Calculated properties

fluorite cadmium fluoride
functional: PET-MAD-S 1.6 (machine-learned potential)
volume of the unit cell (12 atoms): 155.9 Å³
volume per atom: 13.00 Å³

PbFCl-type strontium fluorobromide
functional: PBE
volume of the unit cell: 136.3 Å³
number of formula units Z: 2

cubic gadolinium hexaboride (GdB<sub>6</sub>) [No. 221]
functional: PBEsol
volume of the unit cell: 68.30 Å³
number of formula units Z: 1

triclinic MoNi<sub>4</sub>Pd<sub>2</sub> [No. 1]
functional: r2SCAN
volume of the unit cell (Z = 2): 174.2 Å³

hexagonal zirconium carbide (ZrC) [No. 186]
functional: PBE
volume of the unit cell: 122.7 Å³
number of formula units Z: 4

tetragonal InSnTh [No. 141]
functional: PBE
volume of the unit cell (Z = 8): 670.8 Å³
volume per atom: 27.95 Å³

orthorhombic ordered Hf<sub>0.5</sub>Ti<sub>0.5</sub>O<sub>2</sub> [No. 18]
functional: HSE06
volume of the unit cell: 134.2 Å³
number of atoms in the cell: 12

CuInZrS3 [P21/m]
functional: r2SCAN
volume of the unit cell: 264.6 Å³
number of formula units Z: 2

rhombohedral BaK<sub>2</sub>Mo<sub>2</sub>O<sub>8</sub> [No. 166]
functional: r2SCAN
volume of the unit cell (hexagonal axes, 39 atoms): 667.3 Å³
volume per atom: 17.11 Å³

MgZnO2 [P3m1]
functional: PBE
volume of the unit cell: 98.11 Å³
number of atoms in the cell: 8
volume per atom: 12.26 Å³

trigonal C<sub>4</sub>Ge<sub>2</sub>Hf<sub>3</sub>Ta<sub>3</sub> [No. 156]
functional: rev-vdW-DF2
volume of the unit cell: 206.7 Å³
number of formula units Z: 1

rhombohedral Al<sub>2</sub>GaP<sub>3</sub> [No. 146]
functional: r2SCAN
volume of the unit cell (hexagonal axes): 737.1 Å³
number of atoms in the cell: 36

tetragonal Ba<sub>2</sub>OTe [No. 123]
functional: r2SCAN
volume of the unit cell (Z = 1): 139.6 Å³

monoclinic FeGe<sub>3</sub>Mn<sub>3</sub> [No. 12]
functional: r2SCAN
volume of the unit cell (28 atoms): 425.6 Å³

tetragonal AgAu<sub>2</sub>N [No. 123]
functional: PBEsol
volume of the unit cell: 75.92 Å³
number of formula units Z: 1

orthorhombic C<sub>4</sub>PZr<sub>6</sub> [No. 63]
functional: r2SCAN
volume of the unit cell (Z = 4): 654.3 Å³

trigonal Nb<sub>2</sub>Se<sub>6</sub>Sr [No. 162]
functional: BLYP
volume of the unit cell: 276.5 Å³
number of atoms in the cell: 9

orthorhombic lithium aluminate (LiAlO<sub>2</sub>) [No. 59]
functional: r2SCAN
volume of the unit cell: 63.92 Å³
number of formula units Z: 2

CaTiIrAl [P4/nmm]
functional: r2SCAN
volume of the unit cell (8 atoms): 138.7 Å³

trigonal Pt<sub>2</sub>Sc<sub>3</sub> [No. 164]
functional: MS-B86bl
volume of the unit cell: 102.7 Å³
number of formula units Z: 1
volume per atom: 20.54 Å³

tetragonal F<sub>4</sub>SW [No. 107]
functional: r2SCAN+U+rVV10
volume of the unit cell: 213.7 Å³
number of formula units Z: 2

tetragonal Hg<sub>6</sub>Mn<sub>4</sub>Ni<sub>9</sub> [No. 83]
functional: r2SCAN
volume of the unit cell (19 atoms): 276.6 Å³
volume per atom: 14.56 Å³

Pb₃Zn₂SeSTe₃ [Cm, No. 8]
functional: PET-MAD-S 1.6 (machine-learned potential)
volume of the unit cell (20 atoms): 644.7 Å³

monoclinic Cl<sub>8</sub>Na<sub>2</sub>PaPb [No. 10]
functional: r2SCAN+rVV10
volume of the unit cell: 346.1 Å³
number of atoms in the cell: 12

monoclinic AsGa<sub>3</sub>NP [No. 8]
functional: MACE-MPA-0 (machine-learned potential)
volume of the unit cell: 220.2 Å³
number of atoms in the cell: 12
volume per atom: 18.35 Å³

beta-palladium hydride
functional: HSE06
volume of the unit cell (8 atoms): 68.48 Å³

tetragonal scandium phosphate (ScPO<sub>4</sub>) [No. 82]
functional: MACE-MPA-0 (machine-learned potential)
volume of the unit cell (12 atoms): 252.7 Å³

orthorhombic ordered Ge<sub>0.25</sub>Si<sub>0.75</sub> [No. 42]
functional: PBE
volume of the unit cell (16 atoms): 357.7 Å³

monoclinic HMoV [No. 8]
functional: PBE
volume of the unit cell (Z = 2): 63.55 Å³

trigonal CaGa<sub>2</sub>Li<sub>2</sub>Y [No. 164]
functional: HSE12s
volume of the unit cell: 137.5 Å³
number of atoms in the cell: 6
volume per atom: 22.92 Å³

monoclinic Cl<sub>3</sub>IMo [No. 9]
functional: r2SCAN+U+rVV10
volume of the unit cell: 542.0 Å³
number of atoms in the cell: 20

rock-salt silver fluoride
functional: PBE
volume of the unit cell (Z = 4): 126.2 Å³